Computed values

Formula, Space group, Functional, Result
RhClF8, P-1, r2SCAN+rVV10, electric field gradient (EFG) Vzz at chlorine nuclei -75.4 ×10²¹ V/m²; (Vxx − Vyy)/Vzz at the Cl site 0.20; Cl quadrupolar coupling magnitude 149 MHz; highest zero-field quadrupole resonance frequency of the Cl nuclei 75.0 MHz
rhombohedral B₁₂ClH₁₂Rb₃, "R-3m, No. 166", DFT-r2SCAN, electric field gradient (EFG) Vzz at rubidium nuclei -2.77 ×10²¹ V/m²; (Vxx − Vyy)/Vzz at the Rb site 0.13; Rb quadrupolar coupling magnitude 8.93 MHz; highest zero-field quadrupole resonance frequency of the Rb nuclei 4.48 MHz; electric field gradient (EFG) Vzz at chlorine nuclei -0.51 ×10²¹ V/m²; (Vxx − Vyy)/Vzz at the Cl site 0.00
orthorhombic CDyFe₂Si, "Cmcm, No. 63", DFT-r2SCAN, electric field gradient (EFG) Vzz at iron nuclei 3.40 ×10²¹ V/m²; (Vxx − Vyy)/Vzz at the Fe site 0.94; electric field gradient (EFG) Vzz at silicon nuclei 2.06 ×10²¹ V/m²; (Vxx − Vyy)/Vzz at the Si site 0.59; electric field gradient (EFG) Vzz at carbon nuclei -2.31 ×10²¹ V/m²; (Vxx − Vyy)/Vzz at the C site 0.33
orthorhombic dicobalt phosphide, -, DFT-r2SCAN, electric field gradient (EFG) Vzz at phosphorus nuclei -2.96 ×10²¹ V/m²; (Vxx − Vyy)/Vzz at the P site 0.52
monoclinic strontium lanthanum silver telluride SrLaAgTe₃, "C2/m, No. 12", r2SCAN+rVV10, electric field gradient (EFG) Vzz at lanthanum nuclei 1.67 ×10²¹ V/m²; (Vxx − Vyy)/Vzz at the La site 0.16; La quadrupolar coupling magnitude 8.29 MHz; highest zero-field quadrupole resonance frequency of the La nuclei 1.77 MHz
orthorhombic BrI₂Li₂Na, "Cmc2₁, No. 36", r2SCAN+rVV10, electric field gradient (EFG) Vzz at sodium nuclei 0.27 ×10²¹ V/m²; (Vxx − Vyy)/Vzz at the Na site 0.32; Na quadrupolar coupling magnitude 0.681 MHz; highest zero-field quadrupole resonance frequency of the Na nuclei 0.346 MHz; electric field gradient (EFG) Vzz at lithium nuclei -0.027 ×10²¹ V/m²; (Vxx − Vyy)/Vzz at the Li site 0.15
orthorhombic C₁₂H₁₂NaO₁₂Y, "C222₁, No. 20", r2SCAN+rVV10, electric field gradient (EFG) Vzz at sodium nuclei -0.66 ×10²¹ V/m²; (Vxx − Vyy)/Vzz at the Na site 0.28; Na quadrupolar coupling magnitude 1.65 MHz; highest zero-field quadrupole resonance frequency of the Na nuclei 0.837 MHz; electric field gradient (EFG) Vzz at yttrium nuclei -3.58 ×10²¹ V/m²; (Vxx − Vyy)/Vzz at the Y site 0.80
orthorhombic Bi₂S₂Se, "Immm, No. 71", r2SCAN+rVV10, electric field gradient (EFG) Vzz at sulfur nuclei 4.56 ×10²¹ V/m²; (Vxx − Vyy)/Vzz at the S site 0.32; S quadrupolar coupling magnitude 7.64 MHz; highest zero-field quadrupole resonance frequency of the S nuclei 3.89 MHz
cubic HoRh₂ intermetallic, "Fd-3m, No. 227", DFT-r2SCAN, electric field gradient (EFG) Vzz at holmium nuclei 0.00 ×10²¹ V/m²; electric field gradient (EFG) Vzz at rhodium nuclei -5.68 ×10²¹ V/m²; (Vxx − Vyy)/Vzz at the Rh site 0.00
rhombohedral silver thorium fluoride Ag₆ThF₁₂, "R-3, No. 148", DFT-r2SCAN, electric field gradient (EFG) Vzz at silver nuclei 3.42 ×10²¹ V/m²; (Vxx − Vyy)/Vzz at the Ag site 0.28; electric field gradient (EFG) Vzz at thorium nuclei 9.94 ×10²¹ V/m²; (Vxx − Vyy)/Vzz at the Th site 0.00; Th quadrupolar coupling magnitude 747 MHz; highest zero-field quadrupole resonance frequency of the Th nuclei 224 MHz
tetragonal RhPdZnAl intermetallic, "P4mm, No. 99", DFT-r2SCAN, electric field gradient (EFG) Vzz at rhodium nuclei 0.95 ×10²¹ V/m²; (Vxx − Vyy)/Vzz at the Rh site 0.00; electric field gradient (EFG) Vzz at palladium nuclei -2.51 ×10²¹ V/m²; (Vxx − Vyy)/Vzz at the Pd site 0.00; Pd quadrupolar coupling magnitude 40.0 MHz; highest zero-field quadrupole resonance frequency of the Pd nuclei 12.0 MHz
Ba2Pd4SbAs3, P-4m2, DFT-r2SCAN, electric field gradient (EFG) Vzz at barium nuclei -1.26 ×10²¹ V/m²; (Vxx − Vyy)/Vzz at the Ba site 0.92; Ba quadrupolar coupling magnitude 7.18 MHz; highest zero-field quadrupole resonance frequency of the Ba nuclei 4.06 MHz; electric field gradient (EFG) Vzz at antimony nuclei -24.3 ×10²¹ V/m²; (Vxx − Vyy)/Vzz at the Sb site 0.00
YRuSb2, P4/nmm, DFT-r2SCAN, electric field gradient (EFG) Vzz at yttrium nuclei -4.02 ×10²¹ V/m²; (Vxx − Vyy)/Vzz at the Y site 0.00
orthorhombic potassium gadolinium cobalt oxide KGdCoO₃, "Cmcm, No. 63", r2SCAN+U, electric field gradient (EFG) Vzz at potassium nuclei 0.84 ×10²¹ V/m²; (Vxx − Vyy)/Vzz at the K site 0.43; K quadrupolar coupling magnitude 1.22 MHz; highest zero-field quadrupole resonance frequency of the K nuclei 0.630 MHz; electric field gradient (EFG) Vzz at gadolinium nuclei 22.0 ×10²¹ V/m²; (Vxx − Vyy)/Vzz at the Gd site 0.78
Ce2Ir3Be, R-3m, DFT-r2SCAN, electric field gradient (EFG) Vzz at beryllium nuclei -0.37 ×10²¹ V/m²; (Vxx − Vyy)/Vzz at the Be site 0.00; Be quadrupolar coupling magnitude 0.468 MHz; highest zero-field quadrupole resonance frequency of the Be nuclei 0.234 MHz
monoclinic lithium tin sulfide Li₂Sn₂S₃, "C2/m, No. 12", DFT-r2SCAN, electric field gradient (EFG) Vzz at lithium nuclei -0.049 ×10²¹ V/m²; (Vxx − Vyy)/Vzz at the Li site 0.75; Li quadrupolar coupling magnitude 0.048 MHz; highest zero-field quadrupole resonance frequency of the Li nuclei 0.026 MHz; electric field gradient (EFG) Vzz at tin nuclei -15.3 ×10²¹ V/m²; (Vxx − Vyy)/Vzz at the Sn site 0.00
NaAg2US4, I-4m2, DFT-r2SCAN, electric field gradient (EFG) Vzz at sodium nuclei 0.35 ×10²¹ V/m²; (Vxx − Vyy)/Vzz at the Na site 0.00; Na quadrupolar coupling magnitude 0.880 MHz; highest zero-field quadrupole resonance frequency of the Na nuclei 0.440 MHz
hexagonal lanthanum magnesium gallium selenide La₃MgGaSe₇, "P6₃, No. 173", r2SCAN+rVV10, electric field gradient (EFG) Vzz at lanthanum nuclei -8.20 ×10²¹ V/m²; (Vxx − Vyy)/Vzz at the La site 0.92; La quadrupolar coupling magnitude 40.8 MHz; highest zero-field quadrupole resonance frequency of the La nuclei 7.95 MHz; electric field gradient (EFG) Vzz at magnesium nuclei -0.038 ×10²¹ V/m²; (Vxx − Vyy)/Vzz at the Mg site 0.00
monoclinic Ga₂SnBi intermetallic, "P2₁/m, No. 11", r2SCAN+rVV10, electric field gradient (EFG) Vzz at tin nuclei 4.66 ×10²¹ V/m²; (Vxx − Vyy)/Vzz at the Sn site 0.34; electric field gradient (EFG) Vzz at bismuth nuclei 20.9 ×10²¹ V/m²; (Vxx − Vyy)/Vzz at the Bi site 0.11; Bi quadrupolar coupling magnitude 214 MHz; highest zero-field quadrupole resonance frequency of the Bi nuclei 35.6 MHz
orthorhombic Sc₃FeGa₅ intermetallic, "Amm2, No. 38", DFT-r2SCAN, electric field gradient (EFG) Vzz at iron nuclei -2.89 ×10²¹ V/m²; (Vxx − Vyy)/Vzz at the Fe site 0.70
tetragonal yttrium manganese silicide YMnSi, "P4/nmm, No. 129", DFT-r2SCAN, electric field gradient (EFG) Vzz at silicon nuclei 0.63 ×10²¹ V/m²; (Vxx − Vyy)/Vzz at the Si site 0.00
orthorhombic titanium copper silicide TiCuSi, "Pnma, No. 62", DFT-r2SCAN, electric field gradient (EFG) Vzz at titanium nuclei -1.90 ×10²¹ V/m²; (Vxx − Vyy)/Vzz at the Ti site 0.50; Ti quadrupolar coupling magnitude 11.4 MHz; highest zero-field quadrupole resonance frequency of the Ti nuclei 2.38 MHz; electric field gradient (EFG) Vzz at copper nuclei 1.03 ×10²¹ V/m²; (Vxx − Vyy)/Vzz at the Cu site 0.96
rhombohedral Sr₄Pt₂Ag intermetallic, "R-3m, No. 166", DFT-r2SCAN, electric field gradient (EFG) Vzz at silver nuclei -0.45 ×10²¹ V/m²; (Vxx − Vyy)/Vzz at the Ag site 0.00
cubic radium iron tantalum oxide Ra₂FeTaO₆, "Fm-3m, No. 225", r2SCAN+U, electric field gradient (EFG) Vzz at radium nuclei 0.00 ×10²¹ V/m²; electric field gradient (EFG) Vzz at iron nuclei 0.008 ×10²¹ V/m²; (Vxx − Vyy)/Vzz at the Fe site 0.00; electric field gradient (EFG) Vzz at tantalum nuclei -0.075 ×10²¹ V/m²; (Vxx − Vyy)/Vzz at the Ta site 0.00; Ta quadrupolar coupling magnitude 5.74 MHz
hexagonal Nd₅CuBi₃ intermetallic, "P6₃/mcm, No. 193", r2SCAN+rVV10, electric field gradient (EFG) Vzz at copper nuclei -2.14 ×10²¹ V/m²; (Vxx − Vyy)/Vzz at the Cu site 0.00; Cu quadrupolar coupling magnitude 11.4 MHz; highest zero-field quadrupole resonance frequency of the Cu nuclei 5.70 MHz; electric field gradient (EFG) Vzz at bismuth nuclei 9.79 ×10²¹ V/m²; (Vxx − Vyy)/Vzz at the Bi site 1
CsKSnTe2Se, P-1, r2SCAN+rVV10, electric field gradient (EFG) Vzz at cesium nuclei -5.29 ×10²¹ V/m²; (Vxx − Vyy)/Vzz at the Cs site 0.82; Cs quadrupolar coupling magnitude 0.439 MHz; highest zero-field quadrupole resonance frequency of the Cs nuclei 0.087 MHz; electric field gradient (EFG) Vzz at potassium nuclei -0.39 ×10²¹ V/m²; (Vxx − Vyy)/Vzz at the K site 0.98
Ag5NiCl12, C2/m, r2SCAN+U+rVV10, electric field gradient (EFG) Vzz at nickel nuclei -3.34 ×10²¹ V/m²; (Vxx − Vyy)/Vzz at the Ni site 0.01; Ni quadrupolar coupling magnitude 13.1 MHz; highest zero-field quadrupole resonance frequency of the Ni nuclei 6.55 MHz
orthorhombic calcium lanthanum gallium silicide CaLa₃GaSi₃, "Pmm2, No. 25", DFT-r2SCAN, electric field gradient (EFG) Vzz at calcium nuclei -1.76 ×10²¹ V/m²; (Vxx − Vyy)/Vzz at the Ca site 0.50; Ca quadrupolar coupling magnitude 1.74 MHz; highest zero-field quadrupole resonance frequency of the Ca nuclei 0.363 MHz; electric field gradient (EFG) Vzz at gallium nuclei 4.20 ×10²¹ V/m²; (Vxx − Vyy)/Vzz at the Ga site 0.08
triclinic Gd₂(C₂O₄)(HPO₃)₂·4H₂O, "P-1, No. 2", DFT-r2SCAN, electric field gradient (EFG) Vzz at phosphorus nuclei 2.41 ×10²¹ V/m²; (Vxx − Vyy)/Vzz at the P site 0.84
hexagonal chromium monoarsenide, "P6₃/mmc, No. 194", DFT-r2SCAN, electric field gradient (EFG) Vzz at chromium nuclei -0.79 ×10²¹ V/m²; (Vxx − Vyy)/Vzz at the Cr site 0.00; Cr quadrupolar coupling magnitude 2.85 MHz; highest zero-field quadrupole resonance frequency of the Cr nuclei 1.42 MHz; electric field gradient (EFG) Vzz at arsenic nuclei 3.22 ×10²¹ V/m²; (Vxx − Vyy)/Vzz at the As site 0.00
triclinic barium gold iodide BaAuI₆, "P-1, No. 2", r2SCAN+rVV10, electric field gradient (EFG) Vzz at barium nuclei 3.07 ×10²¹ V/m²; (Vxx − Vyy)/Vzz at the Ba site 0.93; Ba quadrupolar coupling magnitude 17.5 MHz; highest zero-field quadrupole resonance frequency of the Ba nuclei 9.92 MHz
cubic YAu₄Bi intermetallic, "F-43m, No. 216", DFT-r2SCAN, electric field gradient (EFG) Vzz at yttrium nuclei 0.00 ×10²¹ V/m²; electric field gradient (EFG) Vzz at bismuth nuclei 0.00 ×10²¹ V/m²